First-principles data

Task: estimate the SevenNet-0 (machine-learned potential) result for PtPd2NiSi4 in Pm, No. 6.
Answer: volume of the unit cell 232.1 Å³ and number of atoms in the cell 16

Task: estimate the DFT-r2SCAN result for Y2Pd2In in P4/mbm, No. 127.
Answer: volume of the conventional unit cell (10 atoms) 219.9 Å³

Task: estimate the DFT-PBEsol result for Al2NP in Pmm2, No. 25.
Answer: unit-cell volume (Z = 3) 173.5 Å³

Q: What does vdW-DF3-opt2 give for Sn2Te3 in Pnma, No. 62?
A: The unit cell volume is 640.4 Å³ and the number of atoms in the cell is 20.